DFT results

crystal, symmetry, theory, "volume of the conventional unit cell (hexagonal axes, Z = 3) [Å³]", volume per atom [Å³]
Ta2Mo2O11, #166, r²SCAN+rVV10, 686.2, 15.25